Simulation summary

trigonal Sc2Pt4InAl in P-3m1 was studied in DFT (r2SCAN), where its energy above the ground-state hull equals 45 meV per atom, its cohesive energy equals 5.70 eV atom⁻¹, its total DOS at the Fermi energy equals 0.59 per eV per atom, its unrenormalized Sommerfeld coefficient γ_0 equals 11.12 mJ/(mol K²), its mass per unit volume equals 11.74 g/cm³ and its formation enthalpy with spin-orbit coupling equals -1.076 eV atom⁻¹. trigonal CoAu5Ga2Bi2 in P3m1 was studied in PBEsol+DMFT, where its γ_el equals 12.23 mJ/(mol K²). tetragonal Ta8CoSi3 in P422 was studied in PBEsol+DMFT, where its γ_el equals 26.65 mJ/(mol K²). tetragonal HfPd7As2 in I4/mmm was studied in DFT (r2SCAN), where its energy above the ground-state hull equals 11 meV per atom, its cohesive energy equals 4.66 eV atom⁻¹, its total DOS at the Fermi energy equals 0.46 per eV per atom, its unrenormalized Sommerfeld coefficient γ_0 equals 10.9 mJ/(mol K²), its mass per unit volume equals 10.86 g/cm³ and its formation enthalpy with spin-orbit coupling equals -0.577 eV atom⁻¹. Within DFT (r2SCAN), tetragonal Ba2MgAg4Ge3 in P-4m2 is found to have an energy above the ground-state hull of 120 meV per atom, a cohesive energy of 3.20 eV atom⁻¹, a total DOS at the Fermi energy of 0.39 per eV per atom, an unrenormalized Sommerfeld coefficient γ_0 of 9.2 mJ/(mol K²) and a mass per unit volume of 6.67 g/cm³. Within DFT (r2SCAN), hexagonal Tb2Ni12As7 in P-6 is found to have an energy above the ground-state hull of 0.0 meV per atom, a total DOS at the Fermi energy of 0.51 per eV per atom, an unrenormalized Sommerfeld coefficient γ_0 of 25.2 mJ/(mol K²) and a mass per unit volume of 9.02 g/cm³. Hf4Ru2In5 in P2/m was studied in DFT (r2SCAN), where its energy above the ground-state hull equals 57 meV per atom, its cohesive energy equals 4.97 eV atom⁻¹, its total DOS at the Fermi energy equals 0.52 per eV per atom, its unrenormalized Sommerfeld coefficient γ_0 equals 13.5 mJ/(mol K²), its mass per unit volume equals 10.76 g/cm³ and its formation enthalpy with spin-orbit coupling equals -0.421 eV atom⁻¹. Within DFT (r2SCAN), orthorhombic Y2FeRh4B4 in Fmmm is found to have an energy above the ground-state hull of 37 meV per atom, a cohesive energy of 6.09 eV atom⁻¹, a total DOS at the Fermi energy of 0.18 per eV per atom, an unrenormalized Sommerfeld coefficient γ_0 of 4.6 mJ/(mol K²) and a mass per unit volume of 8.04 g/cm³. orthorhombic Sr3Pd2Zn9 in Immm was studied in DFT (r2SCAN), where its energy above the ground-state hull equals 50 meV per atom, its cohesive energy equals 2.26 eV atom⁻¹, its total DOS at the Fermi energy equals 0.44 per eV per atom, its unrenormalized Sommerfeld coefficient γ_0 equals 14.6 mJ/(mol K²) and its mass per unit volume equals 6.42 g/cm³. SiOF2 in P21 was studied in r²SCAN+rVV10, where its constant-volume heat capacity (Cv, 50 K) equals 18.4 J/(mol K), its constant-volume heat capacity (Cv, 100 K) equals 34.0 J/(mol K), its constant-volume heat capacity (Cv, 200 K) equals 54.4 J/(mol K), its constant-volume heat capacity (Cv, 298 K) equals 67.2 J/(mol K), its constant-volume heat capacity (Cv, 600 K) equals 86.4 J/(mol K) and its constant-volume heat capacity (Cv, 1000 K) equals 94.4 J/(mol K). hexagonal Ni3Pt in P63/mmc was studied in DFT (r2SCAN), where its energy above the ground-state hull equals 33 meV per atom, its cohesive energy equals 4.97 eV atom⁻¹, its total DOS at the Fermi energy equals 0.91 per eV per atom, its unrenormalized Sommerfeld coefficient γ_0 equals 8.60 mJ/(mol K²), its mass per unit volume equals 12.91 g/cm³ and its formation enthalpy with spin-orbit coupling equals -0.053 eV atom⁻¹. Within DFT (r2SCAN), monoclinic V6P2N in C2/m is found to have an energy above the ground-state hull of 33 meV per atom, a cohesive energy of 5.31 eV atom⁻¹, a total DOS at the Fermi energy of 0.57 per eV per atom, an unrenormalized Sommerfeld coefficient γ_0 of 12.06 mJ/(mol K²) and a mass per unit volume of 5.97 g/cm³. Within DFT (r2SCAN), orthorhombic BaCu2Ga3 in Cmcm is found to have an energy above the ground-state hull of 0.0 meV per atom, a cohesive energy of 3.42 eV atom⁻¹, a total DOS at the Fermi energy of 0.22 per eV per atom, an unrenormalized Sommerfeld coefficient γ_0 of 3.06 mJ/(mol K²) and a mass per unit volume of 7.03 g/cm³. CaLa2Se4 in I-42d was studied in r²SCAN+rVV10, where its constant-volume heat capacity (Cv, 50 K) equals 69.3 J/(mol K), its constant-volume heat capacity (Cv, 100 K) equals 131.6 J/(mol K), its constant-volume heat capacity (Cv, 200 K) equals 161.7 J/(mol K), its constant-volume heat capacity (Cv, 298 K) equals 168.7 J/(mol K), its constant-volume heat capacity (Cv, 600 K) equals 172.9 J/(mol K) and its constant-volume heat capacity (Cv, 1000 K) equals 174.3 J/(mol K). Within r²SCAN+rVV10, monoclinic Ag2CdSiTe3S in Cm is found to have a phonon entropy S_ph(50 K) of 76.8 J/(mol K), a phonon entropy S_ph(100 K) of 158.4 J/(mol K), a phonon entropy S_ph(200 K) of 270.4 J/(mol K), a phonon entropy S_ph(298 K) of 343.2 J/(mol K), a phonon entropy S_ph(600 K) of 478.4 J/(mol K) and a phonon entropy S_ph(1000 K) of 579.2 J/(mol K). tetragonal SmAuAl3 in I4mm (temperature: melting, phases: both) was studied in ab initio molecular dynamics (r²SCAN, at a learned potential's melting point), where its enthalpy of fusion from ab initio molecular dynamics equals 157.5 kJ/mol, its volume change on melting equals 6.9 %, its mass density of the liquid phase from first-principles molecular dynamics at the computed melting point equals 6.31 g/cm³, its electronic density of states at the Fermi energy, N(E_F), in the molten state at the predicted melting temperature (ab initio MD) equals 0.48 per eV and atom and its volume of the solid at the calculated melting point from ab initio molecular dynamics equals 21.08 Å³ per atom. Within DFT (r2SCAN), Nb4Mo3Re in Pmmm is found to have an energy above the ground-state hull of 4 meV per atom, a cohesive energy of 6.47 eV atom⁻¹, a total DOS at the Fermi energy of 0.53 per eV per atom, an unrenormalized Sommerfeld coefficient γ_0 of 9.92 mJ/(mol K²), a mass per unit volume of 10.6 g/cm³ and a formation enthalpy with spin-orbit coupling of -0.195 eV atom⁻¹. Within PBEsol+DMFT, monoclinic La2Mo2C3 in C2/m is found to have a γ_el of 4.928 mJ/(mol K²). Within DFT (r2SCAN), Y2FeNiAl4 in Amm2 is found to have an energy above the ground-state hull of 62 meV per atom, a cohesive energy of 4.49 eV atom⁻¹, a total DOS at the Fermi energy of 0.57 per eV per atom, an unrenormalized Sommerfeld coefficient γ_0 of 10.64 mJ/(mol K²) and a mass per unit volume of 4.59 g/cm³. Within PBEsol+DMFT, a (110) film of V3W6Cr2 (about 8 Å thick (on the ordered crystal's own axes), with Mo for the outermost Cr) is found to have a γ_el of 24.72 mJ/(mol K²). Within PBEsol+DMFT, tetragonal Ir8Co in I4/mmm is found to have a γ_el of 23.463 mJ/(mol K²). Within r²SCAN+rVV10, monoclinic La6P2NSe3 in C2/m is found to have an energy above the ground-state hull of 46 meV per atom, a cohesive energy of 5.80 eV atom⁻¹, a total DOS at the Fermi energy of 0.40 per eV per atom, an unrenormalized Sommerfeld coefficient γ_0 of 11.4 mJ/(mol K²) and a mass per unit volume of 6.06 g/cm³. HfO2–ZrO2–Al2O3 glass (45.7 mol% HfO2, 40 mol% ZrO2, 14.3 mol% Al2O3) was studied in r²SCAN+rVV10 (remark: a learned potential made the glass), where its vibrational entropy at 300 K equals 2.20 k_B per atom and its zero-point energy (ZPE) equals 72.7 meV per atom. hexagonal BaCuZn in P63/mmc was studied in DFT (r2SCAN), where its energy above the ground-state hull equals 55 meV per atom, its cohesive energy equals 2.56 eV atom⁻¹, its total DOS at the Fermi energy equals 0.69 per eV per atom, its unrenormalized Sommerfeld coefficient γ_0 equals 4.89 mJ/(mol K²) and its mass per unit volume equals 5.59 g/cm³.